{"compound": "monoclinic Cd3O2S", "space_group": "Cc", "method": "r²SCAN shifted to the HSE06 gap", "refractive index at long wavelengths": 2.36, "electronic permittivity": 5.55, "refractive index at 589 nm": 2.33, "birefringence at long wavelengths": 0.025, "birefringence at 589 nm": 0.104, "onset of direct absorption at 1 per μm [eV]": 1.19}
{"compound": "BaGdAgSeS2", "space_group": "Cmcm", "method": "r²SCAN+rVV10 shifted to the HSE06 gap", "refractive index at long wavelengths": 2.48, "electronic permittivity": 6.14, "refractive index at 589 nm": 2.64, "birefringence at long wavelengths": 0.059, "birefringence at 589 nm": 0.078, "onset of direct absorption at 1 per μm [eV]": 2.99}